Formula	Symmetry	Functional	Result
Ba2LuBiO6	I4/m	DFT-PBE	unit cell volume (20 atoms) 318.4 Å³
Sr10CuRu4O20	I4/m	DFT (r2SCAN)	unit cell volume (70 atoms) 960.4 Å³
ZrSe2	P-3m1	DFT (LDA)	unit cell volume 69.94 Å³; number of formula units Z 1; volume per atom 23.31 Å³
CdHgSSe	Pmm2	Stillinger-Weber (force field)	unit cell volume 105.6 Å³; number of formula units Z 1; volume per atom 26.41 Å³
RbIrSe2	R-3m	DFT (r2SCAN)	unit cell volume (hexagonal axes) 289.8 Å³; number of atoms in the cell 12; volume per atom 24.15 Å³
Cs2HfF6	P-3m1	DFT-PBEsol	unit cell volume 174.1 Å³; number of formula units Z 1
ZrHfMo2Si4	Pmm2	DFT (r2SCAN)	unit cell volume 132.0 Å³; number of formula units Z 1
ordered Cd0.75Hg0.25S0.5Se0.5	P3m1	MACE-MPA-0 (machine-learned potential)	unit cell volume 227.5 Å³; number of atoms in the cell 8
CdMg3Se4	Pmm2	HSE12	unit cell volume 214.1 Å³; number of formula units Z 1
Mg6ZnSi	Pm-3	hybrid DFT (HSE06)	unit cell volume 160.0 Å³; number of atoms in the cell 8
Na4NbO5	C2/c	DFT (r2SCAN)	unit cell volume (40 atoms) 506.4 Å³; volume per atom 12.66 Å³
RhNi7	Fm-3m	GAM	unit cell volume 370.3 Å³; number of formula units Z 4; volume per atom 11.57 Å³
CrIr3	R-3m	DFT-PBEsol	unit cell volume (hexagonal axes) 161.6 Å³; number of atoms in the cell 12
Li4UO5	I4/m	r²SCAN+U	unit cell volume 198.6 Å³; number of atoms in the cell 20; volume per atom 9.930 Å³
La3Zn2N3P2	I4/mmm	DFT (r2SCAN)	unit cell volume (Z = 2) 340.7 Å³
Ta3Co3BeP2	P-62m	DFT (r2SCAN)	unit cell volume (9 atoms) 110.6 Å³
Ba5RaAs3I3	Cm	DFT (r2SCAN)	unit cell volume 1030 Å³; number of atoms in the cell 24
Hf6ZnAl2	I4/mmm	DFT (r2SCAN)	unit cell volume 358.7 Å³; number of atoms in the cell 18
Pb2ZrTiO6	P4mm	MACE-MPA-0 (machine-learned potential)	unit cell volume (10 atoms) 143.1 Å³
B2 RuAl	Pm-3m	DFT (r2SCAN)	unit cell volume (2 atoms) 26.64 Å³
Cd3ZnSe4	P3m1	PW91	unit cell volume (8 atoms) 223.7 Å³
hafnium indium carbide MAX phase	-	DFT-PBEsol	unit cell volume (8 atoms) 138.1 Å³
LaCo3Si2	P6/mmm	SevenNet-l3i5 (machine-learned potential)	unit cell volume 87.57 Å³; number of formula units Z 1; volume per atom 14.60 Å³
Cr4Fe	I4/m	MACE-MPA-0 (machine-learned potential)	unit cell volume 117.0 Å³; number of formula units Z 2